{"formula": "Ba2BiS5Sb", "sg": "Cmc21, No. 36", "xc": "r2SCAN+rVV10", "upper limit on the depth of the polar energy well [meV/atom]": 36.4, "energy difference ΔE (non-polar reference minus polar structure) [meV/atom]": 36.4}